Computed values

Within r2SCAN, orthorhombic As1 Cu1 Pt1 S2 (Cmc2_1, orthorhombic) is found to have an energy above hull of 0.0 meV/atom, a cohesive energy of 4.15 eV/atom, a states at Fermi level of 0.04 per eV per atom, an unenhanced Sommerfeld coefficient of 0.40 mJ/(mol K²), a density of 7.55 g/cm³ and a formation energy with spin-orbit coupling of -0.477 eV/atom. When As1 Cu1 Pt1 S2 (daomanite, Ama2) is measured, the density is 7.57 g/cm³. tetragonal Au1 Ti1 Zn1 (P4mm, tetragonal) was studied in PBEsol+DMFT, where its electronic heat capacity coefficient γ equals 10.479 mJ/(mol K²). Within r2SCAN, orthorhombic erbium monosilicide (ErSi) (Pnma, orthorhombic) is found to have an energy above hull of 0.0 meV/atom, a states at Fermi level of 0.42 per eV per atom, an unenhanced Sommerfeld coefficient of 1.98 mJ/(mol K²) and a density of 7.80 g/cm³. Measurements on it find a density of 7.874 g/cm³ (FeB type, X-ray). Within r2SCAN, Ni2AuIn (Fm-3m) is found to have an energy above hull of 64 meV/atom, a cohesive energy of 3.86 eV/atom, a states at Fermi level of 0.55 per eV per atom, an unenhanced Sommerfeld coefficient of 5.20 mJ/(mol K²), a density of 12.42 g/cm³ and a formation energy with spin-orbit coupling of -0.090 eV/atom.